Calculated properties

Task: estimate the PBEsol+DMFT result for As1 Ge1 Ru2 Sr1 in I4mm.
Answer: electronic specific heat coefficient 6.220 mJ/(mol K²)

Q: What does r²SCAN give for Ce2 Ge2 La1 Pd4 Si2 in Immm?
A: The energy above the convex hull is 4 meV per atom, the atomization energy per atom is 5.10 eV per atom, the DOS at the Fermi level is 0.68 per eV per atom, the unenhanced Sommerfeld coefficient γ is 17.7 mJ/(mol K²) and the crystallographic density D_x is 7.71 g/cm³.

Task: estimate the r²SCAN result for Ag2 Ba3 Zn3 in Cmcm.
Answer: energy above the convex hull 33 meV per atom, atomization energy per atom 2.26 eV per atom, DOS at the Fermi level 0.76 per eV per atom, unenhanced Sommerfeld coefficient γ 14.24 mJ/(mol K²) and crystallographic density D_x 5.55 g/cm³

Q: What does r²SCAN give for Mo10Si5P in I422?
A: The energy above the convex hull is 44 meV per atom, the atomization energy per atom is 5.57 eV per atom, the DOS at the Fermi level is 0.64 per eV per atom, the unenhanced Sommerfeld coefficient γ is 24.2 mJ/(mol K²) and the crystallographic density D_x is 8.31 g/cm³.